Computed values

MgInGaSe4 in I-4 was studied in r2SCAN+rVV10 and r2SCAN, where its maximum thickness-shear electromechanical coupling coefficient k² equals 2.3 %, its max. e31,f (clamped film) equals 0.23 C/m² and its maximum energy harvesting figure of merit equals 0.62 GPa.

Within r2SCAN, chalcopyrite magnesium silicon nitride is found to have a maximum thickness-shear electromechanical coupling coefficient k² of 6.2 %, a max. e31,f (clamped film) of 1.24 C/m² and a maximum energy harvesting figure of merit of 17.5 GPa.

ZnGaAlTe2Se2 in P1 was studied in r2SCAN+rVV10 and r2SCAN, where its maximum thickness-shear electromechanical coupling coefficient k² equals 0.3 %, its max. e31,f (clamped film) equals 0.08 C/m² and its maximum energy harvesting figure of merit equals 0.07 GPa.

Within r2SCAN, SiPN3 in P21, #4 is found to have a maximum thickness-shear electromechanical coupling coefficient k² of 2.2 %, a max. e31,f (clamped film) of 0.42 C/m² and a maximum energy harvesting figure of merit of 2.5 GPa.

hexagonal yttrium indium oxide in P63cm, #185 was studied in r2SCAN, where its maximum thickness-shear electromechanical coupling coefficient k² equals 0.0 %, its max. e31,f (clamped film) equals 0.04 C/m² and its maximum energy harvesting figure of merit equals 0 GPa.

Within r2SCAN+U and HSE06, CuAl2CrTi2S8 in Cm, #8 is found to have a maximum thickness-shear electromechanical coupling coefficient k² of 0.6 %, a max. e31,f (clamped film) of 0.30 C/m² and a maximum energy harvesting figure of merit of 0.77 GPa.